Simulation summary

Cr2Te2BrI [#25] by r²SCAN+D3(BJ) => unit cell volume 168.6 Å³, number of formula units Z 1
MnCo [#221] by r²SCAN => unit cell volume 22.93 Å³, number of formula units Z 1, volume per atom 11.47 Å³
TaK2F6 [#136] by r²SCAN => unit cell volume 345.6 Å³, number of atoms in the cell 18
PtCoMnMg [#111] by HSE06 => unit cell volume 243.1 Å³, number of atoms in the cell 16
sodium hydrosulfide (NaSH) [#57] by PBE+D3(BJ) => unit cell volume 194.1 Å³, number of formula units Z 4, volume per atom 16.17 Å³
cubic perovskite CsYbCl3 [Pm-3m] by GGA-PBEsol (remark: doubtful) => unit cell volume 148.2 Å³, number of formula units Z 1
HgSb2S4 [#12] by r²SCAN => unit cell volume (14 atoms) 370.2 Å³
ordered In0.75Ga0.25P [#160] by r²SCAN => unit cell volume (hexagonal axes, 24 atoms) 585.2 Å³, volume per atom 24.38 Å³